Simulation summary

## In₂CuPd₅ (space group Pbam, no. 55)
revTPSS results
volume of the unit cell (16 atoms): 244.2 Å³

## Ba₂BO₃Br (space group P321, no. 150)
DFT (PBEsol) results
unit cell volume: 169.2 Å³
number of formula units Z: 1
volume per atom: 24.17 Å³

## rock-salt HfN (space group Fm-3m, no. 225)
optB86b-vdW results
volume of the unit cell: 92.11 Å³
number of atoms in the cell: 8

## B₂Al₄Sb₅As (space group P3m1, no. 156)
PET-OMAD-S (machine-learned potential) results
unit cell volume: 289.7 Å³
number of atoms in the cell: 12

## Sn₂Pb₂Cu (space group Ccc2, no. 37)
DFT (r2SCAN) results
volume of the conventional unit cell (20 atoms): 515.6 Å³

## Ga₄Mo₂Sc (space group I4/mmm, no. 139)
MACE-MPA-0 (machine-learned potential) results
unit cell volume: 230.0 Å³
number of formula units Z: 2

## IrNaRb₂Cl₆ (space group I4/m, no. 87)
PET-MAD-S 1.6 (machine-learned potential) results
unit-cell volume (20 atoms): 519.8 Å³

## Ta2Ni4Al5Ge (space group I4/mmm)
SevenNet-0 (machine-learned potential) results
unit cell volume: 331.4 Å³
number of atoms in the cell: 24